First-principles data

Compound & Symmetry & Case & Theory & Remark & Result \\
\hline
PtSi₃P₂ & P1 & electrons in the conduction band & HSE06 with spin–orbit coupling & - & Seebeck coefficient α for a doping density of 1e+18/cm³ at 600 K -470 μV/K; Seebeck coefficient α for a doping density of 1e+19/cm³ at 600 K -277 μV/K; Seebeck coefficient α for a doping density of 1e+20/cm³ at 600 K -130 μV/K; Seebeck coefficient α for a doping density of 1e+21/cm³ at 600 K -76 μV/K \\
gallium fluoride & R-3c & valence-band holes & HSE06 with spin–orbit coupling & The holes are so heavy that they may hop rather than move in bands, which the calculation assumes & Seebeck coefficient α for a doping density of 1e+18/cm³ at 600 K 913 μV/K; Seebeck coefficient α for a doping density of 1e+19/cm³ at 600 K 715 μV/K; Seebeck coefficient α for a doping density of 1e+20/cm³ at 600 K 517 μV/K; Seebeck coefficient α for a doping density of 1e+21/cm³ at 600 K 318 μV/K \\
SrAg₂Se₂ & P-3m1 & valence-band holes & HSE06 with spin–orbit coupling & - & Seebeck coefficient α for a doping density of 1e+18/cm³ at 600 K 614 μV/K; Seebeck coefficient α for a doping density of 1e+19/cm³ at 600 K 419 μV/K; Seebeck coefficient α for a doping density of 1e+20/cm³ at 600 K 241 μV/K; Seebeck coefficient α for a doping density of 1e+21/cm³ at 600 K 98 μV/K \\
Cu₂HgGeSe₂S₂ & Fmm2 & valence-band holes & r²SCAN with spin–orbit coupling & The undoped crystal's own electrons and holes change the coefficient by 10 μV/K or more up to 10¹⁸ per cm³ at 300 K, up to 10¹⁹ at 600 K and up to 10²⁰ at 900 K, and the second set's often at heavier doping and lower temperature too. Those values, of which some even have their sign reversed, hang on the gap, and on giving electrons and holes the same relaxation time. r2SCAN usually makes a gap too narrow. HSE06 gives these bands a gap of 0.81 eV & Seebeck coefficient α for a doping density of 1e+18/cm³ at 600 K -97 μV/K; Seebeck coefficient α for a doping density of 1e+19/cm³ at 600 K 202 μV/K; Seebeck coefficient α for a doping density of 1e+20/cm³ at 600 K 296 μV/K; Seebeck coefficient α for a doping density of 1e+21/cm³ at 600 K 133 μV/K \\
TiAsTe & Immm & electrons in the conduction band & HSE06 with spin–orbit coupling & - & Seebeck coefficient α for a doping density of 1e+18/cm³ at 600 K 13 μV/K; Seebeck coefficient α for a doping density of 1e+19/cm³ at 600 K 12 μV/K; Seebeck coefficient α for a doping density of 1e+20/cm³ at 600 K 3 μV/K; Seebeck coefficient α for a doping density of 1e+21/cm³ at 600 K -61 μV/K \\
ordered Ge₀.₂₅Si₀.₇₅O₂ & P3₂21 & valence-band holes & HSE06 with spin–orbit coupling & The holes are so heavy that they may hop rather than move in bands, which the calculation assumes & Seebeck coefficient α for a doping density of 1e+18/cm³ at 600 K 849 μV/K; Seebeck coefficient α for a doping density of 1e+19/cm³ at 600 K 651 μV/K; Seebeck coefficient α for a doping density of 1e+20/cm³ at 600 K 452 μV/K; Seebeck coefficient α for a doping density of 1e+21/cm³ at 600 K 256 μV/K \\
natisite-type lithium titanium silicate & - & valence-band holes & HSE06 with spin–orbit coupling & - & Seebeck coefficient α for a doping density of 1e+18/cm³ at 600 K 649 μV/K; Seebeck coefficient α for a doping density of 1e+19/cm³ at 600 K 452 μV/K; Seebeck coefficient α for a doping density of 1e+20/cm³ at 600 K 259 μV/K; Seebeck coefficient α for a doping density of 1e+21/cm³ at 600 K 110 μV/K \\
YBO3 & Cmcm & electrons & HSE06 with spin–orbit coupling & - & Seebeck coefficient α for a doping density of 1e+18/cm³ at 600 K -725 μV/K; Seebeck coefficient α for a doping density of 1e+19/cm³ at 600 K -526 μV/K; Seebeck coefficient α for a doping density of 1e+20/cm³ at 600 K -329 μV/K; Seebeck coefficient α for a doping density of 1e+21/cm³ at 600 K -143 μV/K \\
Sr₂Te₃O₈ & C2/c & electrons in the conduction band & HSE06 with spin–orbit coupling & - & Seebeck coefficient α for a doping density of 1e+18/cm³ at 600 K -698 μV/K; Seebeck coefficient α for a doping density of 1e+19/cm³ at 600 K -500 μV/K; Seebeck coefficient α for a doping density of 1e+20/cm³ at 600 K -302 μV/K; Seebeck coefficient α for a doping density of 1e+21/cm³ at 600 K -112 μV/K \\
calcium hafnate & R-3 & electrons in the conduction band & r²SCAN with spin–orbit coupling & - & Seebeck coefficient α for a doping density of 1e+18/cm³ at 600 K -732 μV/K; Seebeck coefficient α for a doping density of 1e+19/cm³ at 600 K -536 μV/K; Seebeck coefficient α for a doping density of 1e+20/cm³ at 600 K -353 μV/K; Seebeck coefficient α for a doping density of 1e+21/cm³ at 600 K -208 μV/K \\
C₄H₇N₈NaO₃ & P-1 & valence-band holes & HSE06 with spin–orbit coupling & The holes are so heavy that they may hop rather than move in bands, which the calculation assumes & Seebeck coefficient α for a doping density of 1e+18/cm³ at 600 K 738 μV/K; Seebeck coefficient α for a doping density of 1e+19/cm³ at 600 K 540 μV/K; Seebeck coefficient α for a doping density of 1e+20/cm³ at 600 K 340 μV/K; Seebeck coefficient α for a doping density of 1e+21/cm³ at 600 K 131 μV/K \\
CuHg₂GaS₄ & I-4 & valence-band holes & r²SCAN with spin–orbit coupling & The undoped crystal's own electrons and holes change the coefficient by 10 μV/K or more up to 10¹⁸ per cm³ at 300 K, up to 10²⁰ at 600 K and up to 10²⁰ at 900 K, and the second set's often at heavier doping and lower temperature too. Those values, of which some even have their sign reversed, hang on the gap, and on giving electrons and holes the same relaxation time. r2SCAN usually makes a gap too narrow. HSE06 gives these bands a gap of 0.97 eV & Seebeck coefficient α for a doping density of 1e+18/cm³ at 600 K -104 μV/K; Seebeck coefficient α for a doping density of 1e+19/cm³ at 600 K 117 μV/K; Seebeck coefficient α for a doping density of 1e+20/cm³ at 600 K 304 μV/K; Seebeck coefficient α for a doping density of 1e+21/cm³ at 600 K 139 μV/K \\
BaLaAuSe₂S & Cmcm & valence-band holes & HSE06 with spin–orbit coupling & - & Seebeck coefficient α for a doping density of 1e+18/cm³ at 600 K 570 μV/K; Seebeck coefficient α for a doping density of 1e+19/cm³ at 600 K 375 μV/K; Seebeck coefficient α for a doping density of 1e+20/cm³ at 600 K 205 μV/K; Seebeck coefficient α for a doping density of 1e+21/cm³ at 600 K 103 μV/K \\
tetragonal thallium monoselenide & - & electrons in the conduction band & r²SCAN with spin–orbit coupling & The undoped crystal's own electrons and holes change the coefficient by 10 μV/K or more up to 10¹⁸ per cm³ at 300 K, up to 10¹⁹ at 600 K and up to 10²⁰ at 900 K, and the second set's often at heavier doping and lower temperature too. Those values hang on the gap, and on giving electrons and holes the same relaxation time. r2SCAN usually makes a gap too narrow. HSE06 gives these bands a gap of 0.44 eV & Seebeck coefficient α for a doping density of 1e+18/cm³ at 600 K -127 μV/K; Seebeck coefficient α for a doping density of 1e+19/cm³ at 600 K -206 μV/K; Seebeck coefficient α for a doping density of 1e+20/cm³ at 600 K -153 μV/K; Seebeck coefficient α for a doping density of 1e+21/cm³ at 600 K -68 μV/K \\
Ba2GaSbO & P21/m & holes & HSE06 with spin–orbit coupling & - & Seebeck coefficient α for a doping density of 1e+18/cm³ at 600 K 423 μV/K; Seebeck coefficient α for a doping density of 1e+19/cm³ at 600 K 394 μV/K; Seebeck coefficient α for a doping density of 1e+20/cm³ at 600 K 204 μV/K; Seebeck coefficient α for a doping density of 1e+21/cm³ at 600 K 48 μV/K \\
PbSbF7 & P-1 & electrons & HSE06 with spin–orbit coupling & - & Seebeck coefficient α for a doping density of 1e+18/cm³ at 600 K -617 μV/K; Seebeck coefficient α for a doping density of 1e+19/cm³ at 600 K -420 μV/K; Seebeck coefficient α for a doping density of 1e+20/cm³ at 600 K -229 μV/K; Seebeck coefficient α for a doping density of 1e+21/cm³ at 600 K -68 μV/K \\
CaLu2O4 & Fd-3m & electrons & HSE06 with spin–orbit coupling & - & Seebeck coefficient α for a doping density of 1e+18/cm³ at 600 K -469 μV/K; Seebeck coefficient α for a doping density of 1e+19/cm³ at 600 K -274 μV/K; Seebeck coefficient α for a doping density of 1e+20/cm³ at 600 K -107 μV/K \\
BaS3 & P21212 & electrons & r²SCAN with spin–orbit coupling & - & Seebeck coefficient α for a doping density of 1e+18/cm³ at 600 K -532 μV/K; Seebeck coefficient α for a doping density of 1e+19/cm³ at 600 K -336 μV/K; Seebeck coefficient α for a doping density of 1e+20/cm³ at 600 K -156 μV/K; Seebeck coefficient α for a doping density of 1e+21/cm³ at 600 K -60 μV/K \\
Cu2InGaSe4 & I-4 & holes & HSE06 with spin–orbit coupling & - & Seebeck coefficient α for a doping density of 1e+18/cm³ at 600 K 625 μV/K; Seebeck coefficient α for a doping density of 1e+19/cm³ at 600 K 429 μV/K; Seebeck coefficient α for a doping density of 1e+20/cm³ at 600 K 244 μV/K; Seebeck coefficient α for a doping density of 1e+21/cm³ at 600 K 108 μV/K \\
BaAl₄O₇ & Pnma & electrons in the conduction band & HSE06 with spin–orbit coupling & - & Seebeck coefficient α for a doping density of 1e+18/cm³ at 600 K -470 μV/K; Seebeck coefficient α for a doping density of 1e+19/cm³ at 600 K -275 μV/K; Seebeck coefficient α for a doping density of 1e+20/cm³ at 600 K -110 μV/K \\
silver monofluorophosphate & C2/c & valence-band holes & r²SCAN with spin–orbit coupling & The undoped crystal's own electrons and holes change the coefficient by 10 μV/K or more up to 10¹⁸ per cm³ at 900 K, and the second set's often at heavier doping and lower temperature too. Those values hang on the gap, and on giving electrons and holes the same relaxation time. r2SCAN usually makes a gap too narrow. HSE06 gives these bands a gap of 2.65 eV; The holes are so heavy that they may hop rather than move in bands, which the calculation assumes & Seebeck coefficient α for a doping density of 1e+18/cm³ at 600 K 791 μV/K; Seebeck coefficient α for a doping density of 1e+19/cm³ at 600 K 593 μV/K; Seebeck coefficient α for a doping density of 1e+20/cm³ at 600 K 394 μV/K; Seebeck coefficient α for a doping density of 1e+21/cm³ at 600 K 190 μV/K \\
Ba₅Bi₂OSe & P4/mmm & valence-band holes & r²SCAN with spin–orbit coupling & The undoped crystal's own electrons and holes change the coefficient by 10 μV/K or more up to 10¹⁸ per cm³ at 600 K and up to 10¹⁹ at 900 K, and the second set's often at heavier doping and lower temperature too. Those values hang on the gap, and on giving electrons and holes the same relaxation time. r2SCAN usually makes a gap too narrow. HSE06 gives these bands a gap of 0.44 eV & Seebeck coefficient α for a doping density of 1e+18/cm³ at 600 K 237 μV/K; Seebeck coefficient α for a doping density of 1e+19/cm³ at 600 K 218 μV/K; Seebeck coefficient α for a doping density of 1e+20/cm³ at 600 K 65 μV/K \\
RbSc(SeO₃)₂ & P6₃mc & electrons in the conduction band & HSE06 with spin–orbit coupling & - & Seebeck coefficient α for a doping density of 1e+18/cm³ at 600 K -790 μV/K; Seebeck coefficient α for a doping density of 1e+19/cm³ at 600 K -592 μV/K; Seebeck coefficient α for a doping density of 1e+20/cm³ at 600 K -394 μV/K; Seebeck coefficient α for a doping density of 1e+21/cm³ at 600 K -194 μV/K \\
10H-zinc sulfide & P6₃mc & valence-band holes & r²SCAN with spin–orbit coupling & - & Seebeck coefficient α for a doping density of 1e+18/cm³ at 600 K 671 μV/K; Seebeck coefficient α for a doping density of 1e+19/cm³ at 600 K 473 μV/K; Seebeck coefficient α for a doping density of 1e+20/cm³ at 600 K 282 μV/K \\